First-principles data

formula; symmetry; system; method; remark; result
rhombohedral Al3Co3Si; R-3m; Ga substitutional on Si (GaSi), site fraction 1/4; PBEsol+SOC; doubtful; M_tot per cell 3.572 μB
TmAl3B4O12; R32; N substituting for O (site 1 of 3), 1 in 24; TASK; -; "M_tot per cell 5 μB; largest local spin magnetic moment μ_spin 1.882 μB"
Ga7As5Sb2; Imm2; neutral As vacancy (site 1 of 3), 28-atom cell; r2SCAN; doubtful; "M_tot per cell 0.111 μB; largest local spin magnetic moment μ_spin 0.018 μB"
orthorhombic Cl8CrLi5; Cmmm; neutral missing Li atom (VLi) (site 2 of 2), periodic cell with 28 atoms; r2SCAN; -; "M_tot per cell 5 μB; largest local spin magnetic moment μ_spin 2.702 μB"
B3 aluminium arsenide; -; Sn substitutional on Al (SnAl), 25% Sn doping; MS2; doubtful; "M_tot per cell 0.000 μB; largest local spin magnetic moment μ_spin 0.000 μB"
MgH4O2I2; C2/m; S substituting for I, 1 in 6; r²SCAN+D3(BJ); -; "M_tot per cell 1 μB; largest local spin magnetic moment μ_spin 0.707 μB"
scheelite-type yttrium vanadate; -; Zn substitutional on vanadium (Zn_V), site fraction 1/4; LDA; doubtful: the moment doesn't fit the electron count, so bands are partly filled on this k-mesh; "M_tot per cell 1.696 μB; largest local spin magnetic moment μ_spin 0.503 μB"
γ-GaSe; R3m; Re substituting for Se (site 2 of 2), 1 in 14; r2SCAN; -; M_tot per cell 3 μB